DFT results

| Crystal | Theory | Work of separation per unit area [J/m^2] | Closest atomic contact across the interface [Å] | Dipole potential step across the interface [eV] |
|---|---|---|---|---|
| MnS(100)/rhombohedral InSe(0001) interface | r²SCAN+rVV10 | 0.35 | 3.22 | 0.15 |